{"compound": "Ra2PbPoO6", "space_group": "C2/m", "method": "HSE06", "net moment [μB per atom]": 0.00}
{"compound": "monoclinic NaBiMgIrO6", "space_group": "P21", "method": "r2SCAN", "net moment [μB per atom]": 0.00}
{"compound": "tetragonal Ra3Ag2O4Br2", "space_group": "I4/mmm", "method": "rev-vdW-DF2", "net moment [μB per atom]": 0.00}
{"compound": "hexagonal Zr5Sb4", "space_group": "P63/mcm", "method": "r2SCAN", "net moment [μB per atom]": 0.00}